Computed values

Q: What does r2SCAN+rVV10 give for C22H24N4NiO8 (space group P-1)?
A: The elastic constant C44 is 21.0 GPa, the elastic constant C55 is 4.5 GPa, the elastic constant C66 is 4.2 GPa, the elastic constant C14 is 2.8 GPa, the elastic constant C15 is -1.7 GPa and the elastic constant C16 is -3.0 GPa.

Q: What does r2SCAN meta-GGA give for PuRuB4 (space group Cmmm)?
A: The elastic constant C44 is 216 GPa, the elastic constant C55 is 189 GPa and the elastic constant C66 is 204 GPa.

Task: estimate the r2SCAN+U result for CuCoF6 (space group P-1).
Answer: elastic constant C24 27.9 GPa, elastic constant C25 1.7 GPa, elastic constant C26 -5.6 GPa, elastic constant C34 -2.3 GPa, elastic constant C35 1.7 GPa and elastic constant C36 -2.5 GPa

Task: estimate the r2SCAN meta-GGA result for FeCo2Zn (space group P4/mmm).
Answer: elastic constant C11 258 GPa, elastic constant C12 143 GPa, elastic constant C13 135 GPa, elastic constant C33 247 GPa, elastic constant C44 135 GPa and elastic constant C66 145 GPa

Q: What does r2SCAN meta-GGA give for BaRhZn2Ga (space group P4/mmm)?
A: The elastic constant C11 is 177 GPa, the elastic constant C12 is 14.6 GPa, the elastic constant C13 is 13.5 GPa, the elastic constant C33 is 209 GPa, the elastic constant C44 is 14.9 GPa and the elastic constant C66 is 18.6 GPa.

Q: What does r2SCAN meta-GGA give for ScMgCu4 (space group F-43m)?
A: The elastic constant C11 is 172 GPa, the elastic constant C12 is 84.7 GPa and the elastic constant C44 is 66.6 GPa.

Task: estimate the r2SCAN meta-GGA result for Y3TaN4 (space group Cmmm).
Answer: elastic constant C11 399 GPa, elastic constant C12 101 GPa, elastic constant C13 133 GPa, elastic constant C22 445 GPa, elastic constant C23 92.1 GPa and elastic constant C33 388 GPa

Task: estimate the r2SCAN meta-GGA result for Sr2Cu2Zn3 (space group C2/m).
Answer: elastic constant C11 82.5 GPa, elastic constant C12 33.7 GPa, elastic constant C13 23.8 GPa, elastic constant C22 90.6 GPa, elastic constant C23 53.7 GPa and elastic constant C33 84.1 GPa

Task: estimate the r2SCAN meta-GGA result for GdRhZn (space group Pnma).
Answer: elastic constant C44 47.0 GPa, elastic constant C55 29.9 GPa and elastic constant C66 30.2 GPa

Q: What does r2SCAN+rVV10 give for PdPtBi4 (space group P21/c)?
A: The elastic constant C44 is 19.4 GPa, the elastic constant C55 is 20.3 GPa, the elastic constant C66 is 20.7 GPa, the elastic constant C15 is 1.2 GPa, the elastic constant C25 is 2.4 GPa and the elastic constant C35 is -0.5 GPa.

Task: estimate the r2SCAN+rVV10 result for C8H5N4NaO4 (space group P-1).
Answer: elastic constant C11 25.3 GPa, elastic constant C12 9.4 GPa, elastic constant C13 11.9 GPa, elastic constant C22 48.8 GPa, elastic constant C23 24.1 GPa and elastic constant C33 33.9 GPa

Task: estimate the r2SCAN meta-GGA result for Ba2AgAu (space group Pmc21).
Answer: elastic constant C11 47.0 GPa, elastic constant C12 22.6 GPa, elastic constant C13 24.6 GPa, elastic constant C22 40.4 GPa, elastic constant C23 18.5 GPa and elastic constant C33 43.7 GPa